Task: estimate the r2SCAN with spin–orbit coupling result for RbLiOsO4 (space group I-4).
Answer: valence spin splitting 17 meV, valence spin splitting coefficient α 0.11 eV Å and conduction spin splitting 140 meV

Task: estimate the r2SCAN result for SrRuRhP2 (space group I-4m2).
Answer: mean Bader basin volume (Sr) 18.8 Å³, mean Bader basin volume (Ru) 17.0 Å³, mean Bader basin volume (Rh) 17.1 Å³ and mean Bader basin volume (P) 20.0 Å³

Q: What does r2SCAN+rVV10 with HSE06 band edges give for silicon on the sulfur site in CsSmSiS4 (space group P212121) (site 4a at 0.12 0.07 0.22, in the growth that favours it most)?
A: The formation energy with Fermi level at valence band top (charge +2) is -0.33 eV, the formation energy with Fermi level at valence band top (charge +1) is 1.08 eV, the formation energy with Fermi level at valence band top (charge 0) is 2.89 eV, the formation energy with Fermi level at valence band top (charge -1) is 5.54 eV and the formation energy with Fermi level at valence band top (charge -2) is 8.57 eV.

Q: What does HSE06 give for ordered Hg0.5Zn0.5S0.5Se0.5 (space group Cm)?
A: The mean distance from Se to its 4 nearest neighbours is 2.572 Å.

Task: estimate the r2SCAN result for BaEuAg2S2F2 (space group P4mm).
Answer: resistivity times mean free path along worst axis 419 ×10⁻¹⁶ Ω m² and spin polarisation of current 20 %

Task: estimate the r2SCAN result for TaVCr (space group Imma).
Answer: formation energy -0.10 eV/atom

Q: What does r2SCAN+D3(BJ) give for YScCu2 (space group P4/mmm)?
A: The formation energy is -0.24 eV/atom.

Task: estimate the r2SCAN result for Tl2PuO4 (space group C2/m).
Answer: energy above hull 64 meV/atom, cohesive energy 4.58 eV/atom, density 9.13 g/cm³ and formation energy with spin-orbit coupling -1.911 eV/atom

Task: estimate the r2SCAN+rVV10 result for Fm-3m MgO(100) on Pnma LaYO3(100).
Answer: work of separation 0.86 J/m², shortest distance across 2.07 Å and interface dipole -0.04 eV

Q: What does rVV10 give for Zr3S5Se (space group Cm)?
A: The volume is 23.6 Å³/atom.

Q: What does r2SCAN give for LiBeBO3 (space group P-1) (at 300 K)?
A: The median free path (heat carriers) is 62 nm, the median speed (heat carriers) is 4.6 km/s and the median lifetime (heat carriers) is 11 ps.

Q: What does r2SCAN give for LaRhGa2 (space group Cmcm)?
A: The magnetic moment is 0.00 μB/atom.

Q: What does r2SCAN+rVV10 give for K2Se2S (space group Cmc21)?
A: The electrons per atom (filled shells, K 3p) is 6.0, the band centre from the valence band top (filled shells, K 3p) is -13.58 eV, the electrons per atom (filled shells, Se 4p) is 4.7, the band centre from the valence band top (filled shells, Se 4p) is -1.91 eV, the electrons per atom (filled shells, S 3p) is 4.3 and the band centre from the valence band top (filled shells, S 3p) is -3.62 eV.

Q: What does PBEsol+DMFT give for CoNi2Cu3Al6 (space group Pm)?
A: The largest lasting moment of a d shell in the paramagnet is 0.246 μB, the largest instantaneous moment of a d shell is 1.331 μB and the mass enhancement of the quasiparticles is 1.232.

Q: What does r2SCAN give for Zr2TiIr3 (space group Imma)?
A: The formation energy is -0.92 eV/atom.

Q: What does r2SCAN give for a-(Al2O3)0.6(MgO)0.4 (remark: a learned potential made the glass)?
A: The static dielectric constant is 8.203.